Computed values

With r²SCAN+U, we obtain for Sc2MnNiO6 [#14] (evaluated at temperature T = 300 K) a lattice thermal conductivity (kL) of 4.9 W/m-K, an isotope-pure lattice thermal conductivity (LTC) of 4.9 W/m-K, a lattice thermal conductivity at a grain size of 100 nm of 3.8 W/m-K, a thermal diffusivity due to phonons of 1.6 mm²/s, a constant-volume volumetric heat capacity ρc_v of 3.14 MJ/(m³ K) and a mode-heat-capacity-weighted average anharmonic linewidth as a percentage of frequency of 2.6.

Calculations on UCu2Ba2S5 [#12] (evaluated at temperature T = 300 K) with DFT-r2SCAN yield a lattice thermal conductivity (kL) of 2.2 W/m-K, an isotope-pure lattice thermal conductivity (LTC) of 2.2 W/m-K, a lattice thermal conductivity at a grain size of 100 nm of 1.6 W/m-K, a thermal diffusivity due to phonons of 1.3 mm²/s, a constant-volume volumetric heat capacity ρc_v of 1.66 MJ/(m³ K) and a mode-heat-capacity-weighted average anharmonic linewidth as a percentage of frequency of 3.0.

Calculations on 2H delafossite AlAuO2 (evaluated at temperature T = 300 K) with DFT-r2SCAN yield a lattice contribution to the thermal conductivity parallel to a of 39 W/m-K, a lattice thermal conductivity along [010] of 39 W/m-K and a lattice thermal conductivity along the c axis of 36 W/m-K.

Calculations on Ba4FeRuO8 [Cmmm] (at 600 K) with r²SCAN+U yield a lattice thermal conductivity (kL) of 2.6 W/m-K, an isotope-pure lattice thermal conductivity (LTC) of 2.6 W/m-K, a lattice thermal conductivity at a grain size of 100 nm of 2.0 W/m-K, a thermal diffusivity due to phonons of 1.0 mm²/s, a constant-volume volumetric heat capacity ρc_v of 2.56 MJ/(m³ K) and a mode-heat-capacity-weighted average anharmonic linewidth as a percentage of frequency of 5.3.

With r²SCAN+U, we obtain for CrSnRuO6 [P42nm] (at 300 K) a lattice contribution to the thermal conductivity parallel to a of 21 W/m-K, a lattice thermal conductivity along [010] of 21 W/m-K and a lattice thermal conductivity along the c axis of 28 W/m-K.

Calculations on ScTlSe2 [#166] (evaluated at temperature T = 300 K) with r²SCAN+rVV10 yield a lattice thermal conductivity (kL) of 1.7 W/m-K, an isotope-pure lattice thermal conductivity (LTC) of 1.8 W/m-K, a lattice thermal conductivity at a grain size of 100 nm of 1.4 W/m-K, a thermal diffusivity due to phonons of 1.1 mm²/s, a constant-volume volumetric heat capacity ρc_v of 1.56 MJ/(m³ K) and a mode-heat-capacity-weighted average anharmonic linewidth as a percentage of frequency of 4.1.

Calculations on SbO2F [#15] (evaluated at temperature T = 300 K) with DFT-r2SCAN yield a lattice contribution to the thermal conductivity parallel to a of 18 W/m-K, a lattice thermal conductivity along [010] of 17 W/m-K and a lattice thermal conductivity along the c axis of 27 W/m-K.

With DFT-r2SCAN, we obtain for ScAl2CON [R-3m] (at 300 K) a lattice contribution to the thermal conductivity parallel to a of 32 W/m-K, a lattice thermal conductivity along [010] of 32 W/m-K and a lattice thermal conductivity along the c axis of 21 W/m-K.

Calculations on Sn3SeS3 [#11] (evaluated at temperature T = 300 K) with r²SCAN+rVV10 yield a lattice thermal conductivity along [010] of 1.8 W/m-K.

With DFT-r2SCAN, we obtain for BaCuCO3F2 [#176] (evaluated at temperature T = 300 K) a lattice contribution to the thermal conductivity parallel to a of 1.9 W/m-K, a lattice thermal conductivity along [010] of 1.9 W/m-K and a lattice thermal conductivity along the c axis of 2.2 W/m-K.

With r²SCAN+rVV10, we obtain for TmO2H2Cl [#62] (evaluated at temperature T = 300 K) a lattice thermal conductivity along [010] of 9.1 W/m-K and a lattice thermal conductivity along the c axis of 5.2 W/m-K.

With r²SCAN+rVV10, we obtain for AlGaMgTeSe3 [#1] (evaluated at temperature T = 600 K) a lattice thermal conductivity (kL) of 3.1 W/m-K, an isotope-pure lattice thermal conductivity (LTC) of 3.1 W/m-K, a lattice thermal conductivity at a grain size of 100 nm of 2.1 W/m-K, a thermal diffusivity due to phonons of 2.1 mm²/s, a constant-volume volumetric heat capacity ρc_v of 1.51 MJ/(m³ K) and a mode-heat-capacity-weighted average anharmonic linewidth as a percentage of frequency of 2.1.

Calculations on WIrO6 [#14] (evaluated at temperature T = 600 K) with DFT-r2SCAN (remark: metallic, and in good metals electrons carry most of the heat; the lattice part leaves out scattering by electrons, so may be too high) yield a lattice contribution to the thermal conductivity parallel to a of 6.3 W/m-K, a lattice thermal conductivity along [010] of 6.7 W/m-K and a lattice thermal conductivity along the c axis of 7.1 W/m-K.

With DFT-r2SCAN, we obtain for RbPtS2O8 [#2] (evaluated at temperature T = 600 K) a lattice thermal conductivity (kL) of 0.91 W/m-K, an isotope-pure lattice thermal conductivity (LTC) of 0.91 W/m-K, a lattice thermal conductivity at a grain size of 100 nm of 0.87 W/m-K, a thermal diffusivity due to phonons of 0.37 mm²/s, a constant-volume volumetric heat capacity ρc_v of 2.42 MJ/(m³ K) and a mode-heat-capacity-weighted average anharmonic linewidth as a percentage of frequency of 7.9.

With r²SCAN+rVV10, we obtain for Ba2OTe [#129] (evaluated at temperature T = 300 K) a lattice contribution to the thermal conductivity parallel to a of 3.6 W/m-K, a lattice thermal conductivity along [010] of 3.6 W/m-K and a lattice thermal conductivity along the c axis of 1.6 W/m-K.

With DFT-r2SCAN, we obtain for Ti2NdLiO6 [#26] (evaluated at temperature T = 600 K) a lattice contribution to the thermal conductivity parallel to a of 2.8 W/m-K, a lattice thermal conductivity along [010] of 2.5 W/m-K and a lattice thermal conductivity along the c axis of 2.5 W/m-K.

Calculations on Cd2SnSiAs4 [I-4] (at 300 K) with r²SCAN+rVV10 yield a lattice thermal conductivity (kL) of 6.0 W/m-K, an isotope-pure lattice thermal conductivity (LTC) of 6.1 W/m-K, a lattice thermal conductivity at a grain size of 100 nm of 2.5 W/m-K, a thermal diffusivity due to phonons of 4.0 mm²/s, a constant-volume volumetric heat capacity ρc_v of 1.50 MJ/(m³ K) and a mode-heat-capacity-weighted average anharmonic linewidth as a percentage of frequency of 1.3.

In the lab, Sm2O3 (cubic, Mn2O3 type, Ia-3) shows a thermal conductivity of 2.07 W/(m K). With DFT-r2SCAN, we obtain for Sm2O3 [P-3m1] (at 300 K) a lattice contribution to the thermal conductivity parallel to a of 5.7 W/m-K, a lattice thermal conductivity along [010] of 5.7 W/m-K and a lattice thermal conductivity along the c axis of 5.5 W/m-K.

Calculations on holmium oxysulfate [#15] (evaluated at temperature T = 600 K) with DFT-r2SCAN yield a lattice thermal conductivity (kL) of 2.3 W/m-K, an isotope-pure lattice thermal conductivity (LTC) of 2.3 W/m-K, a lattice thermal conductivity at a grain size of 100 nm of 2.0 W/m-K, a thermal diffusivity due to phonons of 0.71 mm²/s, a constant-volume volumetric heat capacity ρc_v of 3.18 MJ/(m³ K) and a mode-heat-capacity-weighted average anharmonic linewidth as a percentage of frequency of 3.8.

Calculations on ZnNa2S2 [#72] (evaluated at temperature T = 300 K) with DFT-r2SCAN yield a lattice thermal conductivity (kL) of 1.4 W/m-K, an isotope-pure lattice thermal conductivity (LTC) of 1.4 W/m-K, a lattice thermal conductivity at a grain size of 100 nm of 1.1 W/m-K, a thermal diffusivity due to phonons of 0.75 mm²/s, a constant-volume volumetric heat capacity ρc_v of 1.86 MJ/(m³ K) and a mode-heat-capacity-weighted average anharmonic linewidth as a percentage of frequency of 6.5.

With DFT-r2SCAN, we obtain for MgCu2SiSe4 [#121] (evaluated at temperature T = 300 K) a lattice contribution to the thermal conductivity parallel to a of 4.8 W/m-K, a lattice thermal conductivity along [010] of 4.8 W/m-K and a lattice thermal conductivity along the c axis of 4.0 W/m-K.

With r²SCAN+U, we obtain for Co3(BO3)2 [Pnnm] (at 300 K) a lattice thermal conductivity (kL) of 6.8 W/m-K, an isotope-pure lattice thermal conductivity (LTC) of 6.9 W/m-K, a lattice thermal conductivity at a grain size of 100 nm of 4.6 W/m-K, a thermal diffusivity due to phonons of 2.3 mm²/s, a constant-volume volumetric heat capacity ρc_v of 2.89 MJ/(m³ K) and a mode-heat-capacity-weighted average anharmonic linewidth as a percentage of frequency of 2.0.

With DFT-r2SCAN, we obtain for Li3BP2O8 [#2] (evaluated at temperature T = 300 K) a lattice thermal conductivity (kL) of 3.3 W/m-K, an isotope-pure lattice thermal conductivity (LTC) of 3.3 W/m-K, a lattice thermal conductivity at a grain size of 100 nm of 2.7 W/m-K, a thermal diffusivity due to phonons of 1.3 mm²/s, a constant-volume volumetric heat capacity ρc_v of 2.52 MJ/(m³ K) and a mode-heat-capacity-weighted average anharmonic linewidth as a percentage of frequency of 3.6.

Calculations on La2Te2S [Cmc21] (at 600 K) with r²SCAN+rVV10 yield a lattice thermal conductivity (kL) of 0.89 W/m-K, an isotope-pure lattice thermal conductivity (LTC) of 0.90 W/m-K, a lattice thermal conductivity at a grain size of 100 nm of 0.76 W/m-K, a thermal diffusivity due to phonons of 0.72 mm²/s, a constant-volume volumetric heat capacity ρc_v of 1.24 MJ/(m³ K) and a mode-heat-capacity-weighted average anharmonic linewidth as a percentage of frequency of 3.1.

Calculations on AlCo5O8 [#166] (evaluated at temperature T = 300 K) with r²SCAN+U yield a lattice thermal conductivity (kL) of 54 W/m-K, an isotope-pure lattice thermal conductivity (LTC) of 54 W/m-K, a lattice thermal conductivity at a grain size of 100 nm of 22 W/m-K, a thermal diffusivity due to phonons of 18 mm²/s, a constant-volume volumetric heat capacity ρc_v of 3.02 MJ/(m³ K) and a mode-heat-capacity-weighted average anharmonic linewidth as a percentage of frequency of 0.42.

With DFT-r2SCAN, we obtain for Sc2MnSe4 [#227] (evaluated at temperature T = 300 K) a lattice thermal conductivity (kL) of 6.0 W/m-K, an isotope-pure lattice thermal conductivity (LTC) of 6.1 W/m-K, a lattice thermal conductivity at a grain size of 100 nm of 3.1 W/m-K, a thermal diffusivity due to phonons of 3.7 mm²/s, a constant-volume volumetric heat capacity ρc_v of 1.60 MJ/(m³ K) and a mode-heat-capacity-weighted average anharmonic linewidth as a percentage of frequency of 1.3.

Calculations on Zn2HfO4 [C2/m] (at 600 K) with DFT-r2SCAN yield a lattice contribution to the thermal conductivity parallel to a of 4.1 W/m-K, a lattice thermal conductivity along [010] of 7.6 W/m-K and a lattice thermal conductivity along the c axis of 5.7 W/m-K.

Calculations on technetium tetrachloride [#61] (evaluated at temperature T = 300 K) with r²SCAN+rVV10 yield a lattice contribution to the thermal conductivity parallel to a of 1.8 W/m-K, a lattice thermal conductivity along [010] of 0.59 W/m-K and a lattice thermal conductivity along the c axis of 0.49 W/m-K.

With r²SCAN+rVV10, we obtain for Cs2Se3 [Cmc21] (at 300 K) a lattice thermal conductivity (kL) of 0.55 W/m-K, an isotope-pure lattice thermal conductivity (LTC) of 0.55 W/m-K, a lattice thermal conductivity at a grain size of 100 nm of 0.46 W/m-K, a thermal diffusivity due to phonons of 0.50 mm²/s, a constant-volume volumetric heat capacity ρc_v of 1.09 MJ/(m³ K) and a mode-heat-capacity-weighted average anharmonic linewidth as a percentage of frequency of 4.9.

Calculations on Ga2CaAs2 [#166] (evaluated at temperature T = 300 K) with DFT-r2SCAN yield a lattice thermal conductivity (kL) of 8.1 W/m-K, an isotope-pure lattice thermal conductivity (LTC) of 8.1 W/m-K, a lattice thermal conductivity at a grain size of 100 nm of 5.5 W/m-K, a thermal diffusivity due to phonons of 4.7 mm²/s, a constant-volume volumetric heat capacity ρc_v of 1.71 MJ/(m³ K) and a mode-heat-capacity-weighted average anharmonic linewidth as a percentage of frequency of 1.0.

With r²SCAN+rVV10, we obtain for SnMnZnCuSe4 [#82] (evaluated at temperature T = 300 K) a lattice thermal conductivity (kL) of 1.2 W/m-K, an isotope-pure lattice thermal conductivity (LTC) of 1.2 W/m-K, a lattice thermal conductivity at a grain size of 100 nm of 0.99 W/m-K, a thermal diffusivity due to phonons of 0.74 mm²/s, a constant-volume volumetric heat capacity ρc_v of 1.62 MJ/(m³ K) and a mode-heat-capacity-weighted average anharmonic linewidth as a percentage of frequency of 3.6.

Calculations on Zn2Sr3P4 [#12] (evaluated at temperature T = 600 K) with DFT-r2SCAN yield a lattice thermal conductivity (kL) of 1.7 W/m-K, an isotope-pure lattice thermal conductivity (LTC) of 1.7 W/m-K, a lattice thermal conductivity at a grain size of 100 nm of 1.4 W/m-K, a thermal diffusivity due to phonons of 0.93 mm²/s, a constant-volume volumetric heat capacity ρc_v of 1.78 MJ/(m³ K) and a mode-heat-capacity-weighted average anharmonic linewidth as a percentage of frequency of 4.7.